Calculated properties

* Ba3Cu2Zn2P4 (P-3m1): DFT-r2SCAN ε2 at 0.5 eV excluding the intraband (Drude) term 0.20, ε2 at 0.75 eV excluding the intraband (Drude) term 0.08, ε2 at 1 eV excluding the intraband (Drude) term 0.27, ε2 at 1.25 eV excluding the intraband (Drude) term 2.0, ε2 at 1.5 eV excluding the intraband (Drude) term 2.4, ε2 at 2 eV excluding the intraband (Drude) term 10
* YFePd6 (P4/mmm): DFT-r2SCAN ε2 at 0.5 eV excluding the intraband (Drude) term 39, ε2 at 0.75 eV excluding the intraband (Drude) term 39, ε2 at 1 eV excluding the intraband (Drude) term 38, ε2 at 1.25 eV excluding the intraband (Drude) term 39, ε2 at 1.5 eV excluding the intraband (Drude) term 28, ε2 at 2 eV excluding the intraband (Drude) term 18
* CaSc4Au5 (P4/mmm): DFT-r2SCAN ε2 at 3 eV excluding the intraband (Drude) term 7.5, ε2 at 5 eV excluding the intraband (Drude) term 7.1
* V2In (I4/mmm): DFT-r2SCAN ε2 at 0.5 eV excluding the intraband (Drude) term 15, ε2 at 0.75 eV excluding the intraband (Drude) term 16, ε2 at 1 eV excluding the intraband (Drude) term 12, ε2 at 1.25 eV excluding the intraband (Drude) term 12, ε2 at 1.5 eV excluding the intraband (Drude) term 15, ε2 at 2 eV excluding the intraband (Drude) term 27
* YAgAu2 (Fm-3m): DFT-r2SCAN ε2 at 0.5 eV excluding the intraband (Drude) term 36, ε2 at 0.75 eV excluding the intraband (Drude) term 44, ε2 at 1 eV excluding the intraband (Drude) term 57, ε2 at 1.25 eV excluding the intraband (Drude) term 29, ε2 at 1.5 eV excluding the intraband (Drude) term 15, ε2 at 2 eV excluding the intraband (Drude) term 6.2
* Sr5Al5Sn (P-6m2): DFT-r2SCAN ε2 at 3 eV excluding the intraband (Drude) term 12, ε2 at 5 eV excluding the intraband (Drude) term 4.7
* TiTaNb3 (C2/m): DFT-r2SCAN ε2 at 3 eV excluding the intraband (Drude) term 17, ε2 at 5 eV excluding the intraband (Drude) term 18
* La2Tc2Cl (P63/mmc): r2SCAN+rVV10 ε2 at 0.5 eV excluding the intraband (Drude) term 12, ε2 at 0.75 eV excluding the intraband (Drude) term 28, ε2 at 1 eV excluding the intraband (Drude) term 28, ε2 at 1.25 eV excluding the intraband (Drude) term 17, ε2 at 1.5 eV excluding the intraband (Drude) term 20, ε2 at 2 eV excluding the intraband (Drude) term 13
* Sr4Pt3Ag (Pmm2): DFT-r2SCAN ε2 at 0.5 eV excluding the intraband (Drude) term 11, ε2 at 0.75 eV excluding the intraband (Drude) term 8.3, ε2 at 1 eV excluding the intraband (Drude) term 13, ε2 at 1.25 eV excluding the intraband (Drude) term 17, ε2 at 1.5 eV excluding the intraband (Drude) term 15, ε2 at 2 eV excluding the intraband (Drude) term 13
* Ti3Ni4Si4 (Immm): DFT-r2SCAN ε2 at 0.5 eV excluding the intraband (Drude) term 62, ε2 at 0.75 eV excluding the intraband (Drude) term 36, ε2 at 1 eV excluding the intraband (Drude) term 34, ε2 at 1.25 eV excluding the intraband (Drude) term 32, ε2 at 1.5 eV excluding the intraband (Drude) term 22, ε2 at 2 eV excluding the intraband (Drude) term 24
* CaYPt2In4 (Amm2): DFT-r2SCAN ε2 at 0.5 eV excluding the intraband (Drude) term 45, ε2 at 0.75 eV excluding the intraband (Drude) term 30, ε2 at 1 eV excluding the intraband (Drude) term 27, ε2 at 1.25 eV excluding the intraband (Drude) term 22, ε2 at 1.5 eV excluding the intraband (Drude) term 22, ε2 at 2 eV excluding the intraband (Drude) term 21
* Mg2Pd3Pt4 (C2/m): DFT-r2SCAN ε2 at 0.5 eV excluding the intraband (Drude) term 88, ε2 at 0.75 eV excluding the intraband (Drude) term 64, ε2 at 1 eV excluding the intraband (Drude) term 51, ε2 at 1.25 eV excluding the intraband (Drude) term 42, ε2 at 1.5 eV excluding the intraband (Drude) term 37, ε2 at 2 eV excluding the intraband (Drude) term 26
* Li5Pd6Sn (Cmmm): DFT-r2SCAN ε2 at 3 eV excluding the intraband (Drude) term 8.0, ε2 at 5 eV excluding the intraband (Drude) term 3.9
* calcium ferrate(IV) (CaFeO3) (Imma): r2SCAN+U ε2 at 3 eV excluding the intraband (Drude) term 8.4, ε2 at 5 eV excluding the intraband (Drude) term 1.2
* RbNa6Hg4 (P-6m2): DFT-r2SCAN ε2 at 3 eV excluding the intraband (Drude) term 1.8, ε2 at 5 eV excluding the intraband (Drude) term 2.1
* Nb4NiRh4 (I4/mmm): DFT-r2SCAN ε2 at 0.5 eV excluding the intraband (Drude) term 86, ε2 at 0.75 eV excluding the intraband (Drude) term 58, ε2 at 1 eV excluding the intraband (Drude) term 43, ε2 at 1.25 eV excluding the intraband (Drude) term 38, ε2 at 1.5 eV excluding the intraband (Drude) term 38, ε2 at 2 eV excluding the intraband (Drude) term 36
* ThPSe (P4/nmm): DFT-r2SCAN ε2 at 3 eV excluding the intraband (Drude) term 6.9, ε2 at 5 eV excluding the intraband (Drude) term 11
* LaPd6P4 (P-6m2): DFT-r2SCAN ε2 at 3 eV excluding the intraband (Drude) term 11, ε2 at 5 eV excluding the intraband (Drude) term 8.2
* CeNiB4 (I4/mmm): DFT-r2SCAN ε2 at 0.5 eV excluding the intraband (Drude) term 52, ε2 at 0.75 eV excluding the intraband (Drude) term 31, ε2 at 1 eV excluding the intraband (Drude) term 39, ε2 at 1.25 eV excluding the intraband (Drude) term 31, ε2 at 1.5 eV excluding the intraband (Drude) term 25, ε2 at 2 eV excluding the intraband (Drude) term 17
* Sc3Ni3In (Cmcm): DFT-r2SCAN ε2 at 3 eV excluding the intraband (Drude) term 12, ε2 at 5 eV excluding the intraband (Drude) term 6.9
* Y3Ni2Si2 (Immm): DFT-r2SCAN ε2 at 0.5 eV excluding the intraband (Drude) term 43, ε2 at 0.75 eV excluding the intraband (Drude) term 43, ε2 at 1 eV excluding the intraband (Drude) term 41, ε2 at 1.25 eV excluding the intraband (Drude) term 26, ε2 at 1.5 eV excluding the intraband (Drude) term 26, ε2 at 2 eV excluding the intraband (Drude) term 14
* Ti2Ir5Si (Pbam): DFT-r2SCAN ε2 at 3 eV excluding the intraband (Drude) term 34, ε2 at 5 eV excluding the intraband (Drude) term 12
* La4Sc (I4/mmm): DFT-r2SCAN ε2 at 3 eV excluding the intraband (Drude) term 8.9, ε2 at 5 eV excluding the intraband (Drude) term 3.2
* PdPt2Cu2 (Cmmm): DFT-r2SCAN ε2 at 3 eV excluding the intraband (Drude) term 11, ε2 at 5 eV excluding the intraband (Drude) term 5.1
* Sn5As4S (I4/mmm): DFT-r2SCAN ε2 at 3 eV excluding the intraband (Drude) term 15, ε2 at 5 eV excluding the intraband (Drude) term 3.2
* TiPt6Sb (P4/mmm): DFT-r2SCAN ε2 at 3 eV excluding the intraband (Drude) term 24, ε2 at 5 eV excluding the intraband (Drude) term 7.8
* MgAgGa4 (F-43m): DFT-r2SCAN ε2 at 0.5 eV excluding the intraband (Drude) term 132, ε2 at 0.75 eV excluding the intraband (Drude) term 55, ε2 at 1 eV excluding the intraband (Drude) term 32, ε2 at 1.25 eV excluding the intraband (Drude) term 23, ε2 at 1.5 eV excluding the intraband (Drude) term 19, ε2 at 2 eV excluding the intraband (Drude) term 13
* PuNi (Cmcm): DFT-r2SCAN ε2 at 3 eV excluding the intraband (Drude) term 15, ε2 at 5 eV excluding the intraband (Drude) term 7.5
* EuBN2 (R-3c): DFT-r2SCAN ε2 at 3 eV excluding the intraband (Drude) term 0.55, ε2 at 5 eV excluding the intraband (Drude) term 4.4
* Ca2Ag5Ga5 (Pmmm): DFT-r2SCAN ε2 at 0.5 eV excluding the intraband (Drude) term 80, ε2 at 0.75 eV excluding the intraband (Drude) term 49, ε2 at 1 eV excluding the intraband (Drude) term 26, ε2 at 1.25 eV excluding the intraband (Drude) term 22, ε2 at 1.5 eV excluding the intraband (Drude) term 21, ε2 at 2 eV excluding the intraband (Drude) term 13
* Ba3Sr2Mg2Au4 (P-3m1): r2SCAN+rVV10 ε2 at 3 eV excluding the intraband (Drude) term 2.1, ε2 at 5 eV excluding the intraband (Drude) term 5.0
* Ti3NiAl3Si2 (P-62m): DFT-r2SCAN ε2 at 3 eV excluding the intraband (Drude) term 18, ε2 at 5 eV excluding the intraband (Drude) term 12